Simulation summary

Lu2NO2Cl5 in P1, #1 by rev-vdW-DF2 -> net moment per formula unit 0.00 μB